compound  space group  method  result
Na2PtC6N6  P-31m, #162  SevenNet-l3i5+D3(BJ) (machine-learned potential)  conventional cell volume 244.3 Å³; number of atoms in the cell 15
Al2NP  P3m1, #156  LDA  volume of the unit cell (Z = 1) 58.33 Å³